| Crystal | Space group | Method | Remark | Result |
|---|---|---|---|---|
| Ca4RhSn | C2/c | r2SCAN+rVV10 | the magnetic order is undecided | highest magnetic moment on any atom 0.02 μB; μ_0M 0.02 T; spin polarization ratio at the Fermi energy (absolute value) 8 % |
| Ni5Pt2 | C2/m | r2SCAN | - | highest magnetic moment on any atom 0.89 μB; μ_0M 0.65 T; spin polarization ratio at the Fermi energy (absolute value) 75 %; ferromagnetic stabilization energy relative to the lowest competing magnetic order 60 meV per magnetic atom |
| KOsO3 | Pm-3m | r2SCAN | - | highest magnetic moment on any atom 0.98 μB; μ_0M 0.00 T |
| Ni6TeO8 | Fm-3m | r2SCAN+U | - | highest magnetic moment on any atom 1.68 μB; μ_0M 0.00 T; ferromagnetic stabilization energy relative to the lowest competing magnetic order -96 meV per magnetic atom |
| La2VO5 | P21/c | r2SCAN+U | the magnetic order is undecided | highest magnetic moment on any atom 0.68 μB; μ_0M 0.00 T; ferromagnetic stabilization energy relative to the lowest competing magnetic order 0.0 meV per magnetic atom |
| Re12Fe17 | I-43m | r2SCAN | - | highest magnetic moment on any atom 3.41 μB; μ_0M 0.99 T; spin polarization ratio at the Fermi energy (absolute value) 28 %; ferromagnetic stabilization energy relative to the lowest competing magnetic order -13 meV per magnetic atom |
| Mo2Mn3Si | P63/mmc | r2SCAN | - | highest magnetic moment on any atom 2.46 μB; μ_0M 0.00 T; spin polarization ratio at the Fermi energy (absolute value) 0.00 %; ferromagnetic stabilization energy relative to the lowest competing magnetic order -52 meV per magnetic atom |
| MnCo2Sn3 | Cmmm | r2SCAN | - | highest magnetic moment on any atom 3.32 μB; μ_0M 0.00 T; spin polarization ratio at the Fermi energy (absolute value) 0.00 %; ferromagnetic stabilization energy relative to the lowest competing magnetic order -10 meV per magnetic atom |